Task: estimate the MACE-MPA-0 (machine-learned potential) result for SnTi5N8 (space group R-3m).
Answer: volume of the unit cell (hexagonal axes) 474.7 Å³ and number of formula units Z 3

Q: What does PBEsol give for Zr2TaIr (space group P42/mmc)?
A: The unit cell volume is 145.6 Å³ and the number of formula units Z is 2.

Task: estimate the PBE+D3(BJ) result for ZrSSe (space group P3m1).
Answer: unit-cell volume 69.24 Å³, number of atoms in the cell 3 and volume per atom 23.08 Å³

Task: estimate the r²SCAN+rVV10 result for CaBiO2Cl (space group I4mm).
Answer: conventional cell volume 181.9 Å³ and number of atoms in the cell 10

Q: What does r2SCAN give for TlAlPAs (space group Pmm2)?
A: The conventional cell volume (Z = 2) is 200.1 Å³.

Task: estimate the TPSS result for AlB2-type NbB2 (space group P6/mmm).
Answer: volume of the unit cell 27.92 Å³, number of atoms in the cell 3 and volume per atom 9.308 Å³

Q: What does r2SCAN give for LuFeC (space group P42/mmc)?
A: The unit-cell volume (6 atoms) is 89.10 Å³.

Q: What does SevenNet-0 (machine-learned potential) give for La4As (space group Pm-3m)?
A: The unit cell volume is 202.8 Å³, the number of atoms in the cell is 5 and the volume per atom is 40.57 Å³.

Q: What does r2SCAN give for Nb3Co3Pt2 (space group Pmm2) (remark: doubtful)?
A: The volume of the conventional unit cell is 119.2 Å³ and the number of atoms in the cell is 8.

Q: What does PET-OMat-S (machine-learned potential) give for YNi2Cu (space group R-3m)?
A: The cell volume (hexagonal axes) is 193.3 Å³, the number of atoms in the cell is 12 and the volume per atom is 16.11 Å³.

Q: What does PBEsol give for Zr2IrPd3Si4 (space group P-4m2)?
A: The unit-cell volume (10 atoms) is 156.4 Å³.

Q: What does PET-OMAD-S (machine-learned potential) give for HfZr3Pt2 (space group P4mm)?
A: The unit cell volume (6 atoms) is 114.9 Å³ and the volume per atom is 19.15 Å³.

Q: What does r2SCAN give for Hf5TlPbB8 (space group P3m1)?
A: The conventional cell volume (15 atoms) is 192.8 Å³.

Q: What does MACE-MPA-0 (machine-learned potential) give for Sr2IrPtO6 (space group P-3m1)?
A: The cell volume V is 145.9 Å³ and the number of atoms in the cell is 10.

Task: estimate the PET-OMat-S (machine-learned potential) result for La2AgCu3 (space group Pmm2).
Answer: unit cell volume (Z = 1) 131.4 Å³

Q: What does PBE give for LaCo2GeSi (space group P4/nmm)?
A: The volume of the conventional unit cell (10 atoms) is 164.6 Å³.